First-principles data

[r2SCAN+SOC] scandium indium telluride ScInTe₃ in Cmc2₁ (remark: The undoped crystal's own electrons and holes change the coefficient by 10 μV/K or more up to 10¹⁸ per cm³ at 600 K and up to 10¹⁹ at 900 K, and the second set's often at heavier doping and lower temperature too. Those values hang on the gap, and on giving electrons and holes the same relaxation time. r2SCAN usually makes a gap too narrow. HSE06 gives these bands a gap of 0.86 eV): thermopower S (undoped, T = 300 K) = 73 μV/K, thermopower S (undoped, T = 600 K) = 0 μV/K, thermopower S (undoped, T = 900 K) = 1 μV/K
[r2SCAN+SOC] holmium selenide HoSe₂ in P4/nmm (remark: The undoped crystal's own electrons and holes change the coefficient by 10 μV/K or more up to 10²⁰ per cm³ at 300 K, up to 10²¹ at 600 K and up to 10²¹ at 900 K, and the second set's often at heavier doping and lower temperature too. Those values hang on the overlap, and on giving electrons and holes the same relaxation time. r2SCAN can close a real gap): thermopower S (undoped, T = 300 K) = 0 μV/K, thermopower S (undoped, T = 600 K) = 1 μV/K, thermopower S (undoped, T = 900 K) = 1 μV/K
[r2SCAN+SOC] calcium germanide Ca₅Ge₃ in I4/mcm (remark: The undoped crystal's own electrons and holes change the coefficient by 10 μV/K or more up to 10²¹ per cm³ at 300 K, up to 10²¹ at 600 K and up to 10²¹ at 900 K, and the second set's often at heavier doping and lower temperature too. Those values, of which some even have their sign reversed, hang on the overlap, and on giving electrons and holes the same relaxation time. r2SCAN can close a real gap. HSE06 gives these bands no gap): Seebeck tensor component S_aa at room temperature without doping = -33 μV/K, Seebeck tensor component S_aa at 600 K without doping = -59 μV/K, Seebeck tensor component S_aa at 900 K without doping = -71 μV/K, thermoelectric power of the undoped crystal parallel to the c axis at room temperature = 48 μV/K, thermoelectric power of the undoped crystal parallel to the c axis at 600 K = 54 μV/K, thermoelectric power of the undoped crystal parallel to the c axis at 900 K = 58 μV/K
[HSE06+SOC] intermetallic ThNiSn in F4̄3m: thermopower S (undoped, T = 300 K) = -6 μV/K, thermopower S (undoped, T = 600 K) = -21 μV/K, thermopower S (undoped, T = 900 K) = -28 μV/K
[r2SCAN+SOC] calcium tin telluride CaSn₄Te₅ in I4/mmm (remark: The undoped crystal's own electrons and holes change the coefficient by 10 μV/K or more up to 10¹⁹ per cm³ at 600 K and up to 10¹⁹ at 900 K, and the second set's often at heavier doping and lower temperature too. Those values hang on the gap, and on giving electrons and holes the same relaxation time. r2SCAN usually makes a gap too narrow. HSE06 gives these bands a gap of 0.32 eV): Seebeck tensor component S_aa at room temperature without doping = 108 μV/K, Seebeck tensor component S_aa at 600 K without doping = 108 μV/K, Seebeck tensor component S_aa at 900 K without doping = 96 μV/K, thermoelectric power of the undoped crystal parallel to the c axis at room temperature = 114 μV/K, thermoelectric power of the undoped crystal parallel to the c axis at 600 K = 8 μV/K, thermoelectric power of the undoped crystal parallel to the c axis at 900 K = -12 μV/K
[HSE06+SOC] Nb2Ru3Sn2 in R3m: Seebeck tensor component S_aa at 600 K without doping = -209 μV/K, Seebeck tensor component S_aa at 900 K without doping = -108 μV/K, thermoelectric power of the undoped crystal parallel to the c axis at 600 K = -331 μV/K, thermoelectric power of the undoped crystal parallel to the c axis at 900 K = -245 μV/K
[r2SCAN+SOC] intermetallic Ca₃Ga₅ in Cmcm (remark: The undoped crystal's own electrons and holes change the coefficient by 10 μV/K or more up to 10²¹ per cm³ at 300 K, up to 10²¹ at 600 K and up to 10²¹ at 900 K, and the second set's often at heavier doping and lower temperature too. Those values hang on the overlap, and on giving electrons and holes the same relaxation time. r2SCAN can close a real gap. HSE06 gives these bands no gap): thermopower S (undoped, T = 300 K) = 5 μV/K, thermopower S (undoped, T = 600 K) = 12 μV/K, thermopower S (undoped, T = 900 K) = 20 μV/K
[r2SCAN+SOC] Sb₂SiTe₄ in R3̄m (remark: The undoped crystal's own electrons and holes change the coefficient by 10 μV/K or more up to 10¹⁸ per cm³ at 300 K, up to 10¹⁹ at 600 K and up to 10²⁰ at 900 K, and the second set's often at heavier doping and lower temperature too. Those values hang on the gap, and on giving electrons and holes the same relaxation time. r2SCAN usually makes a gap too narrow. HSE06 gives these bands a gap of 0.13 eV): Seebeck tensor component S_aa at room temperature without doping = 35 μV/K, Seebeck tensor component S_aa at 600 K without doping = 44 μV/K, thermoelectric power of the undoped crystal parallel to the c axis at room temperature = 220 μV/K
[r2SCAN+SOC] half-Heusler LuNiSb (remark: The undoped crystal's own electrons and holes change the coefficient by 10 μV/K or more up to 10¹⁸ per cm³ at 300 K, up to 10¹⁹ at 600 K and up to 10²⁰ at 900 K, and the second set's often at heavier doping and lower temperature too. Those values hang on the gap, and on giving electrons and holes the same relaxation time. HSE06 gives these bands a gap of 0.31 eV): thermopower S (undoped, T = 300 K) = 130 μV/K, thermopower S (undoped, T = 600 K) = 64 μV/K, thermopower S (undoped, T = 900 K) = 34 μV/K
[r2SCAN+SOC] BaAs3 in C2/m (remark: The undoped crystal's own electrons and holes change the coefficient by 10 μV/K or more up to 10²⁰ per cm³ at 300 K, up to 10²⁰ at 600 K and up to 10²⁰ at 900 K, and the second set's often at heavier doping and lower temperature too. Those values, of which some even have their sign reversed, hang on the overlap, and on giving electrons and holes the same relaxation time. r2SCAN can close a real gap): thermopower S (undoped, T = 300 K) = 5 μV/K, thermopower S (undoped, T = 600 K) = -3 μV/K, thermopower S (undoped, T = 900 K) = -15 μV/K
[r2SCAN+SOC] copper tin oxide Cu₂SnO₃ in Imm2 (remark: The undoped crystal's own electrons and holes change the coefficient by 10 μV/K or more up to 10²¹ per cm³ at 300 K, up to 10²¹ at 600 K and up to 10²¹ at 900 K, and the second set's often at heavier doping and lower temperature too. Those values, of which some even have their sign reversed, hang on the overlap, and on giving electrons and holes the same relaxation time. r2SCAN can close a real gap. HSE06 gives these bands no gap): thermoelectric power of the undoped crystal parallel to the c axis at room temperature = -55 μV/K, thermoelectric power of the undoped crystal parallel to the c axis at 600 K = -51 μV/K, thermoelectric power of the undoped crystal parallel to the c axis at 900 K = -57 μV/K
[r2SCAN+SOC] Ag2HgSiSe4 in I-42m (remark: The undoped crystal's own electrons and holes change the coefficient by 10 μV/K or more up to 10¹⁹ per cm³ at 600 K and up to 10²⁰ at 900 K, and the second set's often at heavier doping and lower temperature too. Those values, of which some even have their sign reversed, hang on the gap, and on giving electrons and holes the same relaxation time. r2SCAN usually makes a gap too narrow. HSE06 gives these bands a gap of 0.94 eV): Seebeck tensor component S_aa at room temperature without doping = -383 μV/K, Seebeck tensor component S_aa at 600 K without doping = -180 μV/K, Seebeck tensor component S_aa at 900 K without doping = -130 μV/K, thermoelectric power of the undoped crystal parallel to the c axis at room temperature = -558 μV/K, thermoelectric power of the undoped crystal parallel to the c axis at 600 K = -268 μV/K, thermoelectric power of the undoped crystal parallel to the c axis at 900 K = -177 μV/K
[HSE06+SOC] magnesium tin silicide Mg₆Sn₂Si in Immm: Seebeck tensor component S_aa at room temperature without doping = -127 μV/K, Seebeck tensor component S_aa at 600 K without doping = -97 μV/K, Seebeck tensor component S_aa at 900 K without doping = -88 μV/K, intrinsic Seebeck coefficient along the b axis at room temperature = -112 μV/K, intrinsic Seebeck coefficient along the b axis at 600 K = -123 μV/K, intrinsic Seebeck coefficient along the b axis at 900 K = -118 μV/K
[HSE06+SOC] Nb3TeCl7 in P-3m1 (remark: The electrons are so heavy that they may hop rather than move in bands, which the calculation assumes): thermopower S (undoped, T = 900 K) = -322 μV/K
[HSE06+SOC] Bi2GeTe4 in R-3m: thermopower S (undoped, T = 300 K) = -28 μV/K, thermopower S (undoped, T = 600 K) = 44 μV/K, thermopower S (undoped, T = 900 K) = 59 μV/K
[r2SCAN+SOC] Yb2CdSb2 in Cmc21 (remark: The undoped crystal's own electrons and holes change the coefficient by 10 μV/K or more up to 10²¹ per cm³ at 300 K, up to 10²¹ at 600 K and up to 10²¹ at 900 K, and the second set's often at heavier doping and lower temperature too. Those values, of which some even have their sign reversed, hang on the overlap, and on giving electrons and holes the same relaxation time. r2SCAN can close a real gap. HSE06 gives these bands no gap; The holes are so heavy that they may hop rather than move in bands, which the calculation assumes): thermopower S (undoped, T = 300 K) = -66 μV/K, thermopower S (undoped, T = 600 K) = -74 μV/K, thermopower S (undoped, T = 900 K) = -79 μV/K
[r2SCAN+SOC] intermetallic PrCoAl₄ in Pmma (remark: The undoped crystal's own electrons and holes change the coefficient by 10 μV/K or more up to 10²¹ per cm³ at 300 K, up to 10²¹ at 600 K and up to 10²¹ at 900 K, and the second set's often at heavier doping and lower temperature too. Those values, of which some even have their sign reversed, hang on the overlap, and on giving electrons and holes the same relaxation time. In the DFT code and without spin-orbit coupling, HSE06 gives these bands no gap): thermopower S (undoped, T = 300 K) = -8 μV/K, thermopower S (undoped, T = 600 K) = -10 μV/K, thermopower S (undoped, T = 900 K) = -6 μV/K
[r2SCAN+SOC] calcium ruthenium phosphide CaRu₂P₂ in I4/mmm (remark: The undoped crystal's own electrons and holes change the coefficient by 10 μV/K or more up to 10²¹ per cm³ at 300 K, up to 10²¹ at 600 K and up to 10²¹ at 900 K, and the second set's often at heavier doping and lower temperature too. Those values, of which some even have their sign reversed, hang on the overlap, and on giving electrons and holes the same relaxation time. r2SCAN can close a real gap. HSE06 gives these bands no gap): Seebeck tensor component S_aa at room temperature without doping = -1 μV/K, Seebeck tensor component S_aa at 600 K without doping = -2 μV/K, Seebeck tensor component S_aa at 900 K without doping = -2 μV/K, thermoelectric power of the undoped crystal parallel to the c axis at room temperature = 0 μV/K, thermoelectric power of the undoped crystal parallel to the c axis at 600 K = -1 μV/K, thermoelectric power of the undoped crystal parallel to the c axis at 900 K = -2 μV/K
[r2SCAN+SOC] Ag₉BS₆ in P1 (remark: The undoped crystal's own electrons and holes change the coefficient by 10 μV/K or more up to 10¹⁸ per cm³ at 600 K and up to 10¹⁹ at 900 K, and the second set's often at heavier doping and lower temperature too. Those values, of which some even have their sign reversed, hang on the gap, and on giving electrons and holes the same relaxation time. r2SCAN usually makes a gap too narrow. HSE06 gives these bands a gap of 1.17 eV): thermopower S (undoped, T = 600 K) = -436 μV/K, thermopower S (undoped, T = 900 K) = -301 μV/K